First-principles data

Task: estimate the r2SCAN result for BiNi2Se3 in P-3m1.
Answer: average QTAIM charge of Bi 0.73 e, average QTAIM charge of Ni 0.34 e and average QTAIM charge of Se -0.47 e

Task: estimate the r2SCAN result for tetragonal AgAuZn$_2$ in P4/mmm.
Answer: average QTAIM charge of Ag -0.20 e, average QTAIM charge of Au -0.73 e and average QTAIM charge of Zn 0.47 e

Q: What does r2SCAN give for orthorhombic La$_2$Ni$_3$Ge$_5$ in Ibam?
A: The average QTAIM charge of La is 1.50 e, the average QTAIM charge of Ni is -0.40 e and the average QTAIM charge of Ge is -0.36 e.

Q: What does r2SCAN+rVV10 give for K3Fe2Se4 in Pnma?
A: The average QTAIM charge of K is 0.80 e, the average QTAIM charge of Fe is 0.96 e and the average QTAIM charge of Se is -1.08 e.

Q: What does r2SCAN give for BaCu4Ga4 in I4/m?
A: The average QTAIM charge of Ba is 1.30 e, the average QTAIM charge of Cu is -0.35 e and the average QTAIM charge of Ga is 0.03 e.

Q: What does r2SCAN give for MgZn6Ga6 in Immm?
A: The average QTAIM charge of Mg is 1.54 e, the average QTAIM charge of Zn is -0.02 e and the average QTAIM charge of Ga is -0.24 e.

Q: What does r2SCAN+rVV10 give for hexagonal Y$_6$CoSb$_2$ in P$\bar{6}$2m?
A: The average QTAIM charge of Y is 1.23 e, the average QTAIM charge of Co is -3.02 e and the average QTAIM charge of Sb is -2.18 e.

Task: estimate the r2SCAN+rVV10 result for monoclinic Y$_2$In$_3$PaTe$_6$ in C2/m.
Answer: average QTAIM charge of Y 1.79 e, average QTAIM charge of In 0.56 e, average QTAIM charge of Pa 1.77 e and average QTAIM charge of Te -1.17 e

Q: What does r2SCAN+U give for monoclinic Ag$_2$MnCl$_6$ in P2$_1$/c?
A: The average QTAIM charge of Ag is 0.78 e, the average QTAIM charge of Mn is 1.60 e and the average QTAIM charge of Cl is -0.53 e.

Task: estimate the r2SCAN result for tetragonal LaMn$_9$Si$_4$ in I4/mcm.
Answer: average QTAIM charge of La 1.52 e, average QTAIM charge of Mn 0.17 e and average QTAIM charge of Si -0.76 e

Q: What does r2SCAN give for hexagonal barium vanadate chloride in P6$_3$/m?
A: The average QTAIM charge of Ba is 1.64 e, the average QTAIM charge of V is 2.22 e, the average QTAIM charge of O is -1.17 e and the average QTAIM charge of Cl is -0.82 e.

Q: What does r2SCAN+rVV10 give for TlLaMgTe3 in Cmcm?
A: The average QTAIM charge of Tl is 0.54 e, the average QTAIM charge of La is 1.73 e, the average QTAIM charge of Mg is 1.58 e and the average QTAIM charge of Te is -1.28 e.